First-principles data

PET-OMAD-S (machine-learned potential) predicts that Ba2GaTaO6 (barium gallium tantalum oxide) (Fm-3m, No. 225) has a volume of the unit cell (Z = 4) of 519.8 Å³.